| compound | symmetry | system | theory | phonon thermal diffusivity D$_{ph}$ [mm²/s] | constant-volume volumetric heat capacity ρc_v [MJ/(m³ K)] |
|---|---|---|---|---|---|
| monoclinic KPO$_3$NH$_3$ | P2$_1$/c, No. 14 | at 300 K | r2SCAN | 0.90 | 1.78 |